barium orthogermanate (Pnma); DFT-r2SCAN; bulk modulus B0: 63 GPa
aluminum selenide (P3m1), for T = 600 K; r2SCAN+rVV10; median heat-carrier MFP: 16 nm; median vg (heat carriers): 2.6 km s⁻¹; median lifetime of heat-carrying phonons: 5.4 ps
SnNbO4 (Cm), Mössbauer hyperfine parameters of 119Sn; DFT-r2SCAN; ⟨δ⟩ relative to CaSnO3 or SnO2: 1.95 mm/s
CaVMnP2 (I-4m2); DFT-r2SCAN; net magnetic moment μ: 0.39 μ_B/atom